rhombohedral YCl (#166)
functional: DFT-r2SCAN
E_form: -1.77 eV per atom

triclinic ZnHfRuO6 (#2)
functional: DFT-r2SCAN
remark: the magnetic order is undecided
maximum atomic magnetic moment μ_max: 1.29 Bohr magnetons
saturation magnetisation μ_0M_s: 0.05 T
magnitude of the spin polarisation P at the Fermi energy: 12 %

CuAlSeS (Cc), electrons
functional: r2SCAN + SOC
maximum PF/τ at room temperature with a Seebeck coefficient of at least 100 μV/K in magnitude: 1.8 ×10¹⁰ W/(m K² s)
maximum PF/τ at 600 K with a Seebeck coefficient of at least 100 μV/K in magnitude: 21 ×10¹⁰ W/(m K² s)

zirconium silicon selenide contact to 1L-ZrS2
functional: r2SCAN+rVV10 with HSE06 band edges
remark: this method failed a lab check: a barrier's change between two contacts, against spectra
φ_Bn: 0.276 eV
φ_Bp: 1.711 eV